Calculated properties

Compound	Space group	Method	Result
SrGeVO5	C2/c	r2SCAN+U	unit cell volume (32 atoms) 399.4 Å³; volume per atom 12.48 Å³
Au3YGe	P4mm	DFT (PBEsol)	volume of the unit cell 98.69 Å³; number of atoms in the cell 5
LiTl2GeCl5	Cmc21	r2SCAN+rVV10	volume of the conventional unit cell 942.8 Å³; number of atoms in the cell 36
Au2Mn	I4/mmm	TM	unit cell volume 96.59 Å³; number of formula units Z 2; volume per atom 16.10 Å³
MgSrBaAs2	Cm	r2SCAN meta-GGA	volume of the conventional unit cell 617.9 Å³; number of formula units Z 4
SnPt2Y6	Immm	r2SCAN meta-GGA	unit cell volume 972.4 Å³; number of formula units Z 4
InGe3N3	Pm	r2SCAN meta-GGA	unit cell volume (77 atoms) 1193 Å³; volume per atom 15.49 Å³
Bi2CN2O2	P63/mmc	GAM	volume of the unit cell 230.3 Å³; number of formula units Z 2